DFT results

r2SCAN predicts that LiBO<sub>2</sub> (space group #33) (temperature: 80) has a max. principal κ<sub>L</sub> (80 K, BTE, r2SCAN) of 791.97 W/mK, a direction-averaged phonon thermal conductivity of the isotopically pure crystal at 80 K from the Boltzmann transport equation with r2SCAN of 851.63 W/mK, a r2SCAN BTE 4ph share of heat-carrying phonon scattering at T = 80 K of 0.0 %, a phonon mean-free-path at a normalised accumulated thermal conductivity of 0.5 at 80 K (Peierls–Boltzmann equation, r²SCAN) of 7621.6 nm, a κ<sub>lat</sub> along the a axis at 80 K from the phonon Boltzmann equation in r2SCAN of 630.92 W/mK and a b-axis κ<sub>l</sub> at T = 80 K obtained by solving the BTE with the r²SCAN functional of 791.97 W/mK.